Formula; Space group; System; Method; Remark; Result
Y3Mg3RhIr2; P-62m; -; r²SCAN; -; "average Bader volume per Y atom 16.0 Å^3; average Bader volume per Mg atom 6.9 Å^3; average Bader volume per Rh atom 40.5 Å^3; average Bader volume per Ir atom 37.6 Å^3"
Zr2PS; R3m; -; r²SCAN; -; "bare plasma frequency ω_pl 4.23 eV; Fermi-surface rms average of v_F 4.29 ×10⁵ m/s; ρ·λ 12.4 ×10⁻¹⁶ Ω m²; ħω_p,min 4.02 eV; largest principal value of ω_p 4.64 eV; best-axis ρλ 9.91 ×10⁻¹⁶ Ω m²"
PdAgZn14; P4/mmm; -; r²SCAN; -; density of states at the Fermi level 0.28 per eV per atom
Ti5Ge4; Pnma; calculated at 300 K; r²SCAN; "metallic, and in good metals electrons carry most of the heat; the lattice part leaves out scattering by electrons, so may be too high"; "PBEsol Wiedemann-Franz electronic thermal conductivity κ_el at room temperature 6.9 W/(m K); κ_L along a 5.5 W/(m K); κ_lat (b axis) 4.8 W/(m K); κ_L along c 5.5 W/(m K)"